Simulation summary

* Ag10 Ca1 Zn2 (Fmmm): DFT (r2SCAN) Ca 3d partial density of states at the Fermi level per eV per Ca atom 0.41, Ag 4d partial density of states at the Fermi level per eV per Ag atom 0.036, Zn 3d partial density of states at the Fermi level per eV per Zn atom 0.007